Task: estimate the PET-OMat-S (machine-learned potential) result for ZrV2N3 in P4/mmm.
Answer: elastic stiffness constant C44 99.53 GPa, Hill-averaged Poisson ratio 0.274, longitudinal wave speed c_L in a polycrystal 8.064 km s⁻¹, aggregate shear-wave velocity V_S 4.500 km s⁻¹ and θ_D from the mean sound velocity 689.0 K

Q: What does r2SCAN give for IrPd2Ag in P4/mmm (remark: the magnetic order is undecided)?
A: The maximum magnetic moment on an individual atom is 0.96 μ_B, the magnetization is 0.30 T, the absolute DOS spin polarization at E_F is 3 % and the energy change from FM to the most stable non-FM ordering is 4 meV per magnetic atom.

Q: What does HSE12s give for TaVRu2 in P4/mmm (remark: without LO-TO splitting)?
A: The top zone-centre optical mode is 270 cm^-1.

Task: estimate the r2SCAN with HSE06 band edges result for a Br atom occupying a S lattice site (Br_S) in KNbS2 in P63/mmc.
Answer: trap level E_t − E_v (+/0) 0.85 eV and donor ionization energy (+/0) 0.44 eV

Q: What does r2SCAN+rVV10 give for YbHAt in P4/nmm?
A: The m_e* is 0.47 m0.

Q: What does r2SCAN+rVV10 give for Pu3Br3Cl4 in I-43d?
A: The absolute local spin moment on Pu including SOC is 5.12 μ_B and the total spin mag. moment incl. SO coupling is 16.60 μB per formula unit.

Q: What does r2SCAN+rVV10 give for Pb5Sb2S8 in P-3m1?
A: The formation energy is -0.5 eV per atom.

Task: estimate the r2SCAN+U result for CaCu3O4 in Pm-3n.
Answer: stabilisation energy of the lowest-energy order found (collinear or non-collinear) with respect to the candidate's own magnetic order 0.0 meV per magnetic atom, energy gain of noncollinear order at fixed geometry 1.1 meV per magnetic atom, noncollinear stabilization energy relative to the most stable collinear configuration 0.0 meV per magnetic atom, energy lowering from the most stable planar or collinear to a non-coplanar spin structure 0.0 meV per magnetic atom, stabilization energy of the lowest collinear or noncollinear state relative to the ferromagnet 74 meV per magnetic atom and magnetisation μ₀M with spins free to rotate 0.00 T

Task: estimate the HSE06 result for CoC4N2H4Cl2 in Cmmm.
Answer: calculated monolayer band gap 2.76 eV

Task: estimate the RPA+ on HSE06's orbitals result for Ti_i diffusion in orthorhombic disilicon dinitride oxide (2+ charge state, unpaired electrons: 2) (remark: this method missed its lab check).
Answer: migration barrier along [0 0 1] 0.95 eV

Task: estimate the r2SCAN+rVV10 result for NaPb2CeS4 in P2/m.
Answer: electron effective mass along [010] 1.9 m0 and electron mass 2° off the a-axis 7.8 m0

Task: estimate the r2SCAN result for the (001) surface of CaBi2RhO6 in P21/c (ending in half a plane of BiO over BiO and, on the other side, ending in half a plane of BiO over O).
Answer: mean surface excess energy per unit area 0.86 J/m2 and isotropic part of the mean tensile surface stress 0.8 N/m

Task: estimate the r2SCAN result for Zn2Ga3Al in Cmmm.
Answer: ħω_p 11.14 eV, v_F,rms 14.6 ×10⁵ m/s, ρλ 6.10 ×10⁻¹⁶ Ω m², lowest plasma frequency ω_p 11.06 eV, maximum plasma frequency 11.21 eV and figure of merit ρλ along the optimal transport axis 5.92 ×10⁻¹⁶ Ω m²

Q: What does r2SCAN give for Sc4AsS4 in I4/m?
A: The calculated electronic band gap is 0.0 eV.

Task: estimate the MACE-MPA-0 (machine-learned potential) result for Cu2YGaS4 in I-4.
Answer: elastic stiffness constant C44 11.18 GPa, Hill-averaged Poisson ratio 0.413, longitudinal wave speed c_L in a polycrystal 4.352 km s⁻¹, aggregate shear-wave velocity V_S 1.671 km s⁻¹ and θ_D from the mean sound velocity 203.4 K

Q: What does r2SCAN+U give for NaCaCeBr6 in P-31c?
A: The fully spin-polarised energy range at the top of the valence band is 1.23 eV and the conduction band edge splitting ΔE_c between spin channels is 0.83 eV.

Task: estimate the r2SCAN result for TlV on amorphous HfO2 (remark: a learned potential made the glass; this method failed a lab check: effective work function on HfO₂).
Answer: Φ_m,eff 3.92 eV

Task: estimate the r2SCAN+rVV10 result for MgGeN2(010)/ZnO(11-20).
Answer: ideal work of separation (W_sep) 3.32 J/m2, shortest interfacial contact distance 1.88 angstrom and interface dipole potential step ΔV -0.370 eV

Task: estimate the r2SCAN result for Sc3MnIr4 in P4/mmm.
Answer: electronic density of states N(E_F) with SO coupling 0.34 per eV per atom and E_coh (SOC) 6.01 eV per atom

Q: What does r2SCAN + SOC give for BaAl2Si2 in Cmcm (remark: The undoped crystal's own electrons and holes change the coefficient by 10 μV/K or more up to 10²¹ per cm³ at 300 K, up to 10²¹ at 600 K and up to 10²¹ at 900 K, and the second set's often at heavier doping and lower temperature too. Those values, of which some even have their sign reversed, hang on the overlap, and on giving electrons and holes the same relaxation time. r2SCAN can close a real gap)?
A: The Seebeck coefficient at zero doping and T = 600 K is -5 μV K⁻¹.

Q: What does r2SCAN+rVV10 give for tin disulfide in R-3m (at T = 600 K)?
A: The lattice thermal conductivity (k_L) is 4.9 W/mK, the lattice thermal conductivity without isotope scattering is 5.0 W/mK, the phonon thermal conductivity for a grain size of 100 nm is 3.7 W/mK, the lattice contribution to the thermal diffusivity is 2.8 mm²/s, the volumetric heat capacity at constant volume is 1.74 MJ/(m³ K) and the anharmonic phonon linewidth as a percentage of phonon frequency (weighted by heat capacity) is 4.1.

Task: estimate the r2SCAN result for LaCuSi3 in Cmmm.
Answer: unscreened free-carrier plasma energy ħω_p 3.94 eV, minimum unscreened plasma energy over polarizations 2.23 eV, energy of the lowest plasmon mode 15.17 eV, plasmonic FOM (−Re ε/Im ε) at 633 nm 0.13, percentage of solar radiation absorbed by an opaque slab 41 % and visible transmittance T_vis at a film thickness of 10 nm 26 %

Q: What does r2SCAN+U give for the (001) surface of Cs2KCoF6 in Immm (ending in KCoF4 over F, from the bulk band edges)?
A: The E_vac − E_VBM is 7.1 eV.

Q: What does HSE06 give for LaLuAu2O6 in R32 (constrained to the LaLuCu2O6 lattice)?
A: The calculated electronic band gap is 0.0 eV.